## rock-salt KBr (Fm-3m)
r2SCAN results
volume of the conventional unit cell (8 atoms): 288.0 Å³

## monoclinic Cl1 In3 Te4 (No. 8)
r²SCAN+rVV10 results
cell volume V: 569.3 Å³
number of formula units Z: 2
volume per atom: 35.58 Å³

## tetragonal As1 B4 Sb3 (No. 121)
PET-OMAD-S (machine-learned potential) results
unit cell volume: 266.8 Å³
number of atoms in the cell: 16
volume per atom: 16.67 Å³

## triclinic O9 V4 W1 (No. 2)
r²SCAN+U results
volume of the unit cell (28 atoms): 351.4 Å³

## trigonal Ag2 In3 (No. 164)
HSEsol results
cell volume: 110.7 Å³
number of formula units Z: 1
volume per atom: 22.13 Å³

## rhombohedral Rb1 Rh1 S2 (No. 166)
r2SCAN results
unit-cell volume (hexagonal axes): 253.0 Å³
number of atoms in the cell: 12

## monoclinic Co1 P2 (No. 14)
rev-vdW-DF2 results
volume of the unit cell: 156.2 Å³
number of atoms in the cell: 12

## MgScGa2 (P4/mmm)
MACE-MPA-0 (machine-learned potential) results
volume of the conventional unit cell: 74.05 Å³
number of atoms in the cell: 4
volume per atom: 18.51 Å³

## rhombohedral ordered LiCd₀.₅Zn₀.₅Sb (No. 160)
rVV10 results
cell volume V (hexagonal axes): 431.9 Å³
number of atoms in the cell: 18
volume per atom: 24.00 Å³

## tetragonal Be1 Ge1 Ru2 (No. 123)
r²SCAN+rVV10 results
unit cell volume (4 atoms): 48.16 Å³
volume per atom: 12.04 Å³

## monoclinic Hf1 Pt1 S2 Se2 (No. 10)
PBE+D3(BJ) results
cell volume V: 128.8 Å³
number of formula units Z: 1

## tetragonal Ga6 La1 (No. 123)
r2SCAN results
unit cell volume (7 atoms): 142.2 Å³
volume per atom: 20.32 Å³

## orthorhombic Mo1 N1 W1 (No. 74)
MACE-MPA-0 (machine-learned potential) results
unit cell volume (12 atoms): 146.6 Å³

## tetragonal As1 Fe2 (No. 129)
PBE+U results
unit cell volume (6 atoms): 93.18 Å³
volume per atom: 15.53 Å³

## MnHf2N4 (Fd-3m)
r2SCAN results
volume of the unit cell: 683.2 Å³
number of atoms in the cell: 56

## MgTeO4 (P21/c)
r²SCAN+rVV10 results
conventional cell volume: 132.6 Å³
number of formula units Z: 2
volume per atom: 11.05 Å³

## monoclinic Hg1 Li2 S3 Se1 Si1 (No. 8)
SevenNet-0 (machine-learned potential) results
volume of the unit cell (16 atoms): 354.3 Å³

## monoclinic Ga2 I4 Sn1 (No. 12)
r²SCAN+rVV10 results
unit cell volume: 501.6 Å³
number of atoms in the cell: 14
volume per atom: 35.83 Å³

## cubic Nb2 Ti1 V1 (No. 216)
OFR2 results
unit cell volume (16 atoms): 261.0 Å³

## hexagonal B1 Be5 C1 N3 (No. 187)
HSE06 results
volume of the conventional unit cell (10 atoms): 67.70 Å³

## rhombohedral S1 Ti3 (No. 167)
HSE06 results
cell volume (hexagonal axes, Z = 6): 401.5 Å³
volume per atom: 16.73 Å³

## MoTe2 (Pa-3)
PET-OMat-S (machine-learned potential) results
cell volume: 305.7 Å³
number of atoms in the cell: 12

## monoclinic C1 Ge2 Si2 Sn1 (No. 8)
LDA results
cell volume: 216.6 Å³
number of atoms in the cell: 12

## tetragonal Ag1 F4 K1 (No. 140)
PBE results
unit-cell volume: 433.7 Å³
number of atoms in the cell: 24

## tetragonal As1 Ce1 O1 Zn1 (No. 129)
r2SCAN results
unit cell volume (8 atoms): 148.2 Å³

## Li4Mo3O8 (R3m)
r²SCAN+U results
unit cell volume (hexagonal axes): 428.8 Å³
number of atoms in the cell: 45
volume per atom: 9.530 Å³

## PtSnO (P-1)
r²SCAN+rVV10 results
unit cell volume (Z = 24): 1099 Å³
volume per atom: 15.26 Å³

## orthorhombic N2 Ru1 Ti1 V2 (No. 44)
SevenNet-0 (machine-learned potential) results
unit cell volume: 130.4 Å³
number of formula units Z: 2

## orthorhombic Co1 Ho1 Si2 (No. 63)
r2SCAN results
cell volume V: 253.6 Å³
number of atoms in the cell: 16

## orthorhombic ordered Sr₀.₅Ca₀.₅Al (No. 38)
LDA results
conventional cell volume: 219.4 Å³
number of atoms in the cell: 8

## trigonal Hg2 Ni1 O6 W1 (No. 149)
r²SCAN+U results
volume of the conventional unit cell (Z = 2): 288.2 Å³

## monoclinic Ge5 Se5 Sn1 Te1 (No. 10)
MACE-MPA-0 (machine-learned potential) results
volume of the conventional unit cell (12 atoms): 290.0 Å³